We ran HSE on a vacancy on the O sublattice next to substitutional Mg on the Zn site in wurtzite ZnO and found that its E<sub>b</sub> (Fermi level at the valence band maximum, > 0 is attractive) is -0.20 eV, its E<sub>b</sub> (Fermi level in the middle of the gap, > 0 is attractive) is -0.20 eV, its E<sub>b</sub> (Fermi level at the conduction band minimum, > 0 is attractive) is -0.45 eV and its E<sub>b</sub> (neutral defects, > 0 is attractive) is -0.45 eV.
We ran r²SCAN on HfZrNiIr (F-43m, #216) and found that its ⟨V<sub>Bader</sub>⟩(Hf) is 13.5 Å³, its ⟨V<sub>Bader</sub>⟩(Zr) is 13.2 Å³, its ⟨V<sub>Bader</sub>⟩(Ni) is 16.1 Å³ and its ⟨V<sub>Bader</sub>⟩(Ir) is 25.0 Å³.
We ran HSE on hole transport in TmCuPb (P6<sub>3</sub>mc, #186) and found that its thermopower S with 1e+18 carriers/cm³ at 900 K is -26 uV/K, its thermopower S with 1e+19 carriers/cm³ at 900 K is -26 uV/K, its thermopower S with 1e+20 carriers/cm³ at 900 K is -25 uV/K and its thermopower S with 1e+21 carriers/cm³ at 900 K is 1 uV/K.
When θ-Fe<sub>4</sub>Al<sub>13</sub> (C2/m, #12) is calculated with r2SCANh, the formation energy is -0.14 eV atom⁻¹.
We ran r²SCAN on Mg<sub>2</sub>NbIr<sub>2</sub> (Cmmm, #65) and found that its (ρλ)_max (worst transport axis) is 12.4 ×10⁻¹⁶ Ω m².
We ran r²SCAN on ordered Mg<sub>2</sub>In<sub>0.5</sub>Ga<sub>0.5</sub> (C2/m, #12) and found that its second-order elastic constant C<sub>46</sub> is 0.6 GPa.
We ran r²SCAN on NaC10NF14 (P-1) and found that its calculated E<sub>gap</sub> is 3.96 eV.
We ran r²SCAN on CaLa6Mg (C2/m) (remark: metallic, and in good metals electrons carry most of the heat) and found that its B/G ratio is 1.53, its v<sub>l</sub> is 2.76 km s⁻¹, its transverse acoustic velocity is 1.63 km s⁻¹, its Debye-averaged speed of sound is 1.81 km s⁻¹, its Θ<sub>D</sub> is 162 K and its κ<sub>ph</sub>,min is 0.31 W m-1 K-1.
In experiments on GaN (P63mc), the thermal conductivity is 2 W/(cm K), or 200 W/(m K) (single crystal, 1e+18 carriers per cm³, in the basal plane, 298 K, n-type, laser flash). In experiments on unstrained GaN (wurtzite, P63mc), the thermal conductivity is 2.2 W/(cm K) (300 K) and the thermal conductivity is 225 W/(m K) (along c, low defect density, natural isotopes). We ran PET-MAD-S 1.6 (machine-learned potential) on wurtzite GaN (P6<sub>3</sub>mc, #186) (-2.4% uniaxial strain along [1-100]) and found that its Tr(κ<sub>L</sub>)/3 at 300 K is 228.7 W m-1 K-1, its κ<sub>ph</sub>(300 K) perpendicular to the c axis is 227.7 W m-1 K-1, its κ<sub>ph</sub> ∥ c at 300 K is 230.8 W m-1 K-1 and its orientation-averaged phonon thermal conductivity at 300 K for isotopically pure material is 309.8 W m-1 K-1.
When TiSb (P213) (on the lattice of ZrSb) is calculated with TM, the density of states within about 0.2 eV of the Fermi energy is 0.662 states/eV per atom.
When Ti<sub>5</sub>Co<sub>4</sub>Ni (P4/mmm, #123) is calculated with r²SCAN, the bulk modulus B<sub>0</sub> is 162 GPa.
We ran GGA-PBEsol on LaBiO<sub>2</sub>Te (I4mm, #107) and found that its θ<sub>D</sub> from elastic constants is 245.9 K.
When O vacancy in Sr2YTaO6 (P21/c) (site 4e at 0.18 0.02 0.27, in the growth that favours it most) is calculated with r2SCAN with HSE06 band edges (remark: further charges may be stable), the defect formation energy of the +2 charge state for E<sub>F</sub> at the valence band edge is -6.23 eV, the defect formation energy of the +1 charge state for E<sub>F</sub> at the valence band edge is -2.72 eV and the defect formation energy of the 0 charge state for E<sub>F</sub> at the valence band edge is 1.73 eV.
We ran DD-r2SCANH on Rb<sub>2</sub>KTlI<sub>4</sub> (P2/m, #10) (+2.4% uniaxial strain along [100]) and found that its calculated lowest direct bandgap is 5.626 eV.
We ran r2SCAN+rVV10 on Nb<sub>2</sub>GaC(0001) (P6<sub>3</sub>/mmc) with a Li(110) (Im-3m) overlayer, coincidence cell 2 and found that its work of separation is 2.45 J/m^2, its shortest nearest-neighbour distance across the interface is 2.65 Å and its ΔΦ (Li relative to Nb<sub>2</sub>GaC) is -1.08 eV.
When BaSrTe4 (P4/nbm) is calculated with r2SCAN+rVV10, the bulk modulus B<sub>0</sub> is 35 GPa.